{"formula": "MgGa", "sg": "No. 221", "xc": "r2SCAN+SOC", "cell volume V (2 atoms) [Å³]": 37.33}
{"formula": "MgZnO₂", "sg": "No. 156", "xc": "LDA", "cell volume V [Å³]": 45.85, "number of formula units Z": 1}
{"formula": "rock salt ScN", "sg": "No. 225", "xc": "r2SCAN", "cell volume V (8 atoms) [Å³]": 91.09}
{"formula": "2H-SnS₂", "xc": "r2SCAN+rVV10", "cell volume V (Z = 1) [Å³]": 69.10}